r2SCAN+rVV10 run on monoclinic HfSi2O6 (C2/c) finished: Wad on Ag(111) (r²SCAN+rVV10) = 0.18 J m⁻², interfacial energy γ with the silver (111) surface calculated using r2SCAN+rVV10 = 2.30 J m⁻², Wad/W_coh with Ag(111) (r²SCAN+rVV10) = 0.07